Simulation summary

Within r2SCAN, Sc2AlB6 in P6/mmm is found to have an atomic volume of 9.4 Å3/atom.

Ba<sub>2</sub>IrTaO<sub>6</sub> in Fm-3m (at 300 K) was studied in r2SCAN, where its lattice contribution to the thermal conductivity equals 10 W m-1 K-1, its κ<sub>lat</sub> without phonon-isotope scattering equals 10 W m-1 K-1, its phonon thermal conductivity for a grain size of 100 nm equals 7.2 W m-1 K-1, its lattice thermal diffusivity α<sub>L</sub> equals 4.2 mm²/s, its volumetric heat capacity at constant volume equals 2.49 MJ/(m³ K) and its heat-capacity-weighted phonon–phonon linewidth in per cent of frequency equals 1.3.

CoRhIO6 in P-31c was studied in r2SCAN, where its energy above hull (E<sub>hull</sub>) equals 109 meV atom⁻¹, its cohesion energy equals 3.84 eV/atom, its D<sub>calc</sub> equals 6.44 g/cm^3 and its energy of formation including the spin-orbit interaction equals -0.664 eV/atom.

Within r2SCAN+rVV10, Co(C10H8N2)(C2O4) in C2 is found to have a percent change in lattice parameter a per 1% change in volume of 0.37, an axial strain ε<sub>b</sub> (%) at a volume strain of 1% of 0.22 and a per cent change in c-axis length for a unit-cell volume change of 1 per cent of 0.69.

AlSiCN in Pmc21 was studied in r2SCAN, where its K<sub>0</sub> equals 212 GPa.

BaCaFeF<sub>7</sub> in P2/c was studied in r2SCAN+U, where its ⟨V<sub>Bader</sub>⟩(Ba) equals 23.7 Å3, its ⟨V<sub>Bader</sub>⟩(Ca) equals 11.3 Å3, its ⟨V<sub>Bader</sub>⟩(Fe) equals 7.1 Å3 and its ⟨V<sub>Bader</sub>⟩(F) equals 14.2 Å3.

Within r2SCAN, Zr<sub>2</sub>FeIr in P4/mmm is found to have a small-sphere absorption in water over the 400–700 nm range of 13 μm²/μm³ and a small-sphere absorption in water over the 700–1350 nm range of 5.4 μm²/μm³.

Conduction-band electrons in Ag<sub>3</sub>SiP<sub>7</sub> in P2<sub>1</sub>/m was studied in HSE06 + spin-orbit coupling, where its peak τ-scaled power factor σS²/τ at room temperature under the constraint abs(S) ≥ 100 μV K⁻¹ equals 8.1 ×10¹⁰ W/(m K² s).